Simulation summary

DFT-PBEsol run on PdPt2Sb2 [R-3m], -1% uniaxial strain along [1-100] finished: min. optical phonon freq. at Γ (imag. as negative) = 75.08 cm^-1
DFT-r2SCAN run on MnRhPtGa [I-4m2] finished: imaginary part of the interband dielectric function at 3 eV = 15, imaginary part of the interband dielectric function at 5 eV = 7.8
DFT-HSE06 run on InAlSb2 [P-4m2], (100) surface, 20.2 Å film finished: calculated direct band gap = 1.348 eV
r2SCAN+U run on Ba5SrLa2Fe4O15 [Cc] finished: valence-band hole effective mass at an angle of 21° to c = 10 mₑ, hole effective mass along the b axis = 18 mₑ, hole effective mass along a direction 10° from [101] = 20 mₑ
r2SCAN+rVV10 run on C5H12N2O [C2/c, monoclinic] finished: calculated smallest direct band-gap energy E_g,dir = 5.11 eV
r2SCAN+rVV10 run on bilayer SnPS3 (remark: this method failed a lab check: work of separation) finished: work of separation = 0.216 J m-2
DFT-r2SCAN run on Hf2AlN MAX phase [P63/mmc] finished: Λ at κ_cum/κ_L = 0.5 (r2SCAN phonon BTE, 300 K) = 77.8 nm, relative weight of four-phonon processes in the scattering of heat-conducting phonons at 300 K (r2SCAN Boltzmann transport) = 7.0 %
r2SCAN + spin-orbit coupling run on Ca11Al14O32 [C2, monoclinic], conduction electrons finished: 900 K Seebeck coefficient when doped to 1e+18 carriers per cubic centimeter = -559 μV/K, 900 K Seebeck coefficient when doped to 1e+19 carriers per cubic centimeter = -362 μV/K, 900 K Seebeck coefficient when doped to 1e+20 carriers per cubic centimeter = -176 μV/K
DFT-r2SCAN run on La2O2(O2) [Immm] finished: V_zz at the La nucleus = 8.27 ×10²¹ V/m², La quadrupolar asymmetry parameter η_Q = 0.15, magnitude of C_Q(La) = 41.2 MHz, highest-frequency La NQR line = 8.81 MHz
r2SCAN+rVV10 run on AgMgSn2Te4 [P2/m] finished: 4d-projected electron count per Ag site in the occupied bands = 9.9, occupied Ag 4d band centre relative to E_F = -4.33 eV, 5s-projected electron count per Sn site in the occupied bands = 1.8, occupied Sn 5s band centre relative to E_F = -6.38 eV, 5p-projected electron count per Sn site in the occupied bands = 2.0, 5s-projected electron count per Te site in the occupied bands = 1.8
strained cells' levels (r2SCAN, without spin-orbit coupling) run on GaSe3 [P-1, triclinic], temperature: 900, bands: hse06, carriers: holes, doping: 19 finished: hole deformation potential = 1.1 eV
r2SCAN+rVV10 with HSE06 band edges run on In2O3(110) [Ia-3]/SiC(110) [F-43m] finished: E_v(In2O3) - E_v(SiC) = -1.87 eV, E_c(In2O3) - E_c(SiC) = -1.49 eV